First-principles data

CeLuO$_{5}$Yb$_{3}$ in R3m, rhombohedral; r2SCAN+U; mass per unit volume: 10.89 g cm⁻³; E$_{hull}$ (compound itself excluded from the hull): 65 meV per atom; DOS(E$_{F}$): 0.42 per eV per atom
CdHNaO$_{2}$ in Cmcm, orthorhombic; r2SCAN+rVV10; conduction-band effective mass: 0.29 m_0
Sc2Ge2S5 in P-3m1; DFT (LDA) (remark: doubtful: it includes the strain energy of another functional's geometry); enthalpy of formation: -1.25 eV/atom
Si$_{3}$Ti$_{4}$W in P-6c2, hexagonal, spin polarization neglected; DFT (PBE); mass per unit volume: 6.20 g cm⁻³; cohesive energy of the solid: 6.08 eV/atom; DOS(E$_{F}$): 0.75 per eV per atom